Computed values

Q: What does r2SCAN, of the electrons alone, at long wavelengths give for AgLuTe2 (space group P-42_1m, No. 113)?
A: The optical birefringence is 0.131 and the index of refraction (n) is 3.159.

Task: estimate the r2SCAN, of the electrons alone, at long wavelengths result for NaGeP (space group R3m, No. 160).
Answer: optical birefringence 0.667 and index of refraction (n) 2.983